Simulation summary

SrZn2TeO6 [R-3] by MACE-MPA-0+D3(BJ) (machine-learned potential) -> unit cell volume (hexagonal axes, Z = 3) 419.7 Å³
MgSnO3 [Pna21] by HSE06 -> conventional cell volume (Z = 4) 215.6 Å³
TaNiBe [Imma] by r2SCAN -> conventional cell volume 143.8 Å³, number of formula units Z 4
Co2PdAl3 [P4/mmm] by PBEsol -> cell volume (Z = 1) 73.29 Å³
BaRhCu2 [R3m] by PET-MAD-S 1.6 (machine-learned potential) -> unit-cell volume (hexagonal axes) 258.5 Å³, number of atoms in the cell 12, volume per atom 21.54 Å³
Hf4CP4 [I4/mmm] by PBEsol -> conventional cell volume 419.5 Å³, number of atoms in the cell 18
LaNdNi4Ge2Sb2 [Imma] by PBEsol -> cell volume (40 atoms) 711.6 Å³
tetragonal BiOI by r2SCAN+D4 -> cell volume (6 atoms) 149.2 Å³
Li3Ca2Sc3 [Amm2] by HSE12s -> cell volume 431.5 Å³, number of formula units Z 2
FeCo4Pd [P3m1] by SevenNet-l3i5 (machine-learned potential) -> volume of the unit cell 72.34 Å³, number of formula units Z 1
Ta3Al3C5 [Cm] by PBEsol -> volume of the unit cell (22 atoms) 246.7 Å³, volume per atom 11.21 Å³
Ag2ZnSnSe2Te2 [C2] by PBEsol -> unit cell volume 451.3 Å³, number of formula units Z 2
AuCuAl4 [I422] by PBEsol -> unit cell volume 191.8 Å³, number of formula units Z 2
ScRuIrSi [F-43m] by r2SCAN -> conventional cell volume (Z = 4) 226.4 Å³, volume per atom 14.15 Å³
EuPtAl2 [Cmcm] by PET-OMat-S (machine-learned potential) -> conventional cell volume 334.8 Å³, number of formula units Z 4
Ga4PAs2Sb [P-42m] by r2SCAN -> cell volume (8 atoms) 188.3 Å³, volume per atom 23.54 Å³